At the PET-OMat-S (machine-learned potential) level, Al₂InNAs₂ (space group P3m1) shows a volume of the unit cell (6 atoms) of 124.4 Å³ and a volume per atom of 20.74 Å³.